Computed values

According to r2SCAN+rVV10, Ba$_{4}$Ga$_{2}$Te$_{2}$S$_{5}$ (No. 127) has a ΔE$_{hull}$ of 0.0 meV per atom, a cohesive energy of the solid of 4.54 eV/atom, a density of 5.00 g/cm3 and a SOC-corrected formation energy of -1.822 eV/atom.

At the r2SCAN+rVV10 level, HgAuAsS$_{3}$ (No. 9) shows a ΔE$_{hull}$ of 43 meV per atom, a cohesive energy of the solid of 2.94 eV/atom, a density of 6.87 g/cm3 and a SOC-corrected formation energy of -0.122 eV/atom.

According to r2SCAN+rVV10, C$_{15}$H$_{15}$N$_{3}$O$_{5}$Zn (No. 2) has a ΔE$_{hull}$ of 171 meV per atom, a cohesive energy of the solid of 4.98 eV/atom and a density of 1.77 g/cm3.

At the r2SCAN+rVV10 level, LiCdIn$_{2}$Cl$_{5}$ (No. 36) shows a ΔE$_{hull}$ of 32 meV per atom, a cohesive energy of the solid of 3.02 eV/atom and a density of 3.79 g/cm3.

At the r2SCAN level, Li3Ca2NbO6 (C2/m) shows a ΔE$_{hull}$ of 48 meV per atom, a cohesive energy of the solid of 5.48 eV/atom and a density of 3.52 g/cm3.

At the r2SCAN+rVV10 level, Tl$_{6}$PbCl$_{8}$ (No. 148) shows a ΔE$_{hull}$ of 42 meV per atom, a cohesive energy of the solid of 3.07 eV/atom, a density of 6.07 g/cm3 and a SOC-corrected formation energy of -1.135 eV/atom.

According to r2SCAN, NaAc2TaO6 (P21/c) has a ΔE$_{hull}$ of 0.0 meV per atom, a cohesive energy of the solid of 6.66 eV/atom, a density of 8.60 g/cm3 and a SOC-corrected formation energy of -3.340 eV/atom.

According to r2SCAN+rVV10, Rb$_{2}$KIrBr$_{6}$ (No. 225) has a ΔE$_{hull}$ of 47 meV per atom, a cohesive energy of the solid of 3.22 eV/atom, a density of 4.41 g/cm3 and a SOC-corrected formation energy of -1.309 eV/atom.

At the r2SCAN+U level, BaMn(SO4)2 (P321) shows a ΔE$_{hull}$ of 18 meV per atom and a density of 3.69 g/cm3.

At the r2SCAN+rVV10 level, RbAcSeS (No. 160) shows a ΔE$_{hull}$ of 40 meV per atom, a cohesive energy of the solid of 4.71 eV/atom, a density of 5.10 g/cm3 and a SOC-corrected formation energy of -2.096 eV/atom.

According to r2SCAN+rVV10, Fr$_{2}$YbAgBr$_{6}$ (No. 225) has a ΔE$_{hull}$ of 0.0 meV per atom and a density of 5.84 g/cm3.

At the r2SCAN+rVV10 level, Tl$_{3}$Bi$_{2}$NpTe$_{6}$ (No. 12) shows a ΔE$_{hull}$ of 8 meV per atom, a cohesive energy of the solid of 3.24 eV/atom, a density of 8.00 g/cm3 and a SOC-corrected formation energy of -0.474 eV/atom.